Calculated properties

SnGe2 (space group Imm2)
functional: r²SCAN
cell volume: 320.6 Å³
number of formula units Z: 4

ScNiAs (space group F-43m)
functional: r2SCANh
volume of the conventional unit cell (Z = 4): 193.2 Å³
volume per atom: 16.10 Å³

GaZn2Au4Mg (space group R-3m)
functional: r²SCAN
cell volume V (hexagonal axes, 24 atoms): 391.4 Å³

MoLaRa2O6 (space group Fm-3m)
functional: r²SCAN
unit-cell volume (Z = 4): 657.2 Å³

Rb2PdO2 (space group Cmc21)
functional: HSE
volume of the conventional unit cell: 368.9 Å³
number of atoms in the cell: 20
volume per atom: 18.45 Å³

YScH2Br4 (space group P-6m2)
functional: r2SCAN+rVV10
unit cell volume (8 atoms): 165.5 Å³

Pt2In3 (space group P-3m1)
functional: MS2
unit-cell volume (Z = 1): 98.77 Å³

Mn2AuC (space group P63/mmc)
functional: r²SCAN
unit cell volume (8 atoms): 98.08 Å³

Ni3Nd2Ge2 (space group Pmma)
functional: GGA-PBE
conventional cell volume: 258.6 Å³
number of atoms in the cell: 14
volume per atom: 18.47 Å³

TiMg3B8 (space group P6/mmm)
functional: PET-OMAD-S (machine-learned potential)
volume of the unit cell: 109.9 Å³
number of formula units Z: 1
volume per atom: 9.158 Å³

CdSnO2 (space group Cm)
functional: PBE+D3(BJ)
conventional cell volume (Z = 6): 450.4 Å³

zinc-blende CdSe (space group F-43m)
functional: rev-vdW-DF2
unit-cell volume (Z = 4): 236.9 Å³

Ta2Ra2O7 (space group Cmcm)
functional: r2SCAN+rVV10
volume of the unit cell: 658.7 Å³
number of formula units Z: 4

Al2B3N5 (space group Imm2)
functional: DFT-LDA
conventional cell volume: 148.0 Å³
number of atoms in the cell: 20
volume per atom: 7.401 Å³

CaTe2O5 (space group P21/c)
functional: r2SCANh
conventional cell volume (Z = 4): 544.6 Å³

Cs2I (space group I41/amd)
functional: GGA-PBE
unit cell volume: 981.5 Å³
number of formula units Z: 4

Zn2SSe (space group P3m1)
functional: Stillinger-Weber (force field)
unit cell volume (16 atoms): 342.0 Å³

Ti2PbBaO6 (space group P4/mmm)
functional: LDA+U
unit cell volume: 123.0 Å³
number of atoms in the cell: 10

WS3 (space group P6/mmm)
functional: PET-MAD-S 1.6 (machine-learned potential)
unit cell volume (12 atoms): 325.1 Å³

InAuZr4N2 (space group P-6m2)
functional: MS-B86bl
conventional cell volume (Z = 1): 135.7 Å³

ZrLu2N3 (space group P-3m1)
functional: GGA-PBEsol
volume of the conventional unit cell: 74.92 Å³
number of formula units Z: 1

CaHBr (space group P4/nmm)
functional: r2SCAN+rVV10
unit-cell volume: 115.7 Å³
number of atoms in the cell: 6

Zn5S4Te (space group I-4)
functional: r²SCAN
unit cell volume: 422.4 Å³
number of formula units Z: 2

CuScSb (space group P-6m2)
functional: r²SCAN
cell volume: 356.4 Å³
number of formula units Z: 6
volume per atom: 19.80 Å³